Task: estimate the r²SCAN+rVV10 result for Sr₃As₂ [P-3m1].
Answer: average volume per atom 32.4 Å^3/atom